Calculated properties

Within DFT-r2SCAN, tetragonal BaLa2CuO5 (space group I4/mcm, tetragonal) (remark: has imaginary modes) is found to have a most imaginary phonon frequency of -245 cm-1 and a highest phonon frequency of 638 cm-1.
Within DFT-r2SCAN, tetragonal Co2ZnGa (space group P4/mmm, tetragonal) is found to have a states at the Fermi level of 0.53 per eV per atom.
Within DFT-r2SCAN, monoclinic Cu2AgAu6 (space group C2/m, monoclinic) is found to have a volume of 16 Å³/atom.
Within r2SCAN+rVV10 with HSE06 band edges, the hexagonal Re (10-10)/α-B6O (10-11) interface (remark: this method failed a lab check: a barrier's change between two metals on one substrate) is found to have an electron barrier of 0.833 eV and a hole barrier of 1.97 eV.
Within r2SCAN+rVV10 shifted to the HSE06 gap, tetragonal KPrTe4 (space group P4/nbm, tetragonal) is found to have a refractive index at long wavelengths of 3.00, an electronic permittivity of 8.97, a refractive index at 589 nm of 4.13, a birefringence at long wavelengths of 0.814, a birefringence at 589 nm of 1.962 and an onset of direct absorption at 1 per μm of 1.86 eV.
Within DFT-r2SCAN, orthorhombic Nb5Rh6Pd (space group Immm, orthorhombic) is found to have an interband ε2 (3 eV) of 24 and an interband ε2 (5 eV) of 11.
Within r2SCAN with HSE06 band edges, ScNi2 in contact with CdZnTe2 (001) (remark: this method failed its lab check) is found to have an electron barrier of 0.68 eV and a hole barrier of 0.80 eV.
Within r2SCAN+rVV10, trigonal Bi3SBr7 (space group P3m1, trigonal) is found to have a quadrupole coupling size (S) of 3.96 MHz and a highest NQR line (S) of 1.98 MHz.
monoclinic Cu2ZnSiTeS3 (space group Cm, monoclinic) was studied in DFT-r2SCAN, where its shear modulus equals 34.3 GPa, its Young's modulus equals 89.6 GPa, its Poisson ratio equals 0.30, its density equals 4.65 g/cm³, its hydrostatic bulk modulus equals 76.3 GPa and its universal anisotropy index equals 0.82.
tetragonal Ti2NbSi2 (space group P4/mbm, tetragonal) was studied in DFT-r2SCAN, where its bulk modulus equals 167 GPa.
Within DFT-r2SCAN, a (14-50) slab of rhombohedral Bi6WO12 (space group R-3, rhombohedral) (top layer 2 Bi (out of Bi6WO4), then 2 O, 2 O, Bi4WO4 (out of Bi6WO4) and 2 O) is found to have a tensile surface stress averaged over directions of 0.4 N/m.
cubic La6Mg23As (space group Fm-3m, cubic) was studied in DFT-r2SCAN (remark: metallic, and in good metals electrons carry most of the heat), where its electronic thermal conductivity by Wiedemann Franz at 300 K equals 6.6 W/(m K), its bulk over shear modulus equals 1.79, its longitudinal sound speed equals 4.78 km/s, its transverse sound speed equals 2.70 km/s, its mean sound speed equals 3.01 km/s, its Debye temperature equals 301 K and its minimum lattice thermal conductivity equals 0.64 W/(m K).
Within DFT-r2SCAN, the (210) surface of BaCu2S2 (space group P21/c) is found to have a surface energy of 0.5 J/m2.
Within r2SCAN+rVV10, non-crystalline Zn0.8Sn0.2Ox (remark: a learned potential made the glass) is found to have a Cahill-Pohl minimum thermal conductivity at 300 K of 0.94 W/(m K), a Cahill-Pohl minimum thermal conductivity at high temperature of 1.1 W/(m K), a longitudinal speed of sound of 5.04 km/s and a transverse speed of sound of 2.51 km/s.
orthorhombic Y3Ni3Al (space group Cmcm, orthorhombic) was studied in DFT-r2SCAN, where its volume equals 19 Å³/atom.
tetragonal CaSeO4 (calcium selenate) (space group I41/a, tetragonal) was studied in DFT-HSE06, where its mean electron effective mass equals 0.51 m_e.